First-principles data

When NiPd₄O₅ [P4₂/m, no. 84] (temperature: 300) is calculated with Boltzmann equation in PET-OMat, on a structure that the potential relaxed and DFT didn't, the mean ratio of phonon linewidth to phonon frequency at room temperature from the Boltzmann equation with MLIP force constants is 0.47 %, the relative coherence contribution to the lattice thermal conductivity at room temperature (BTE, machine-learned potential) is 0.78 %, the proportion of heat-carrying phonon scattering due to 4-phonon interactions at room temperature (Peierls-Boltzmann equation, machine-learning force field) is 10.1 % and the phonon mean free path at which the normalized cumulative κL reaches 0.5 (BTE with an MLFF, T = 300 K) is 147.9 nm.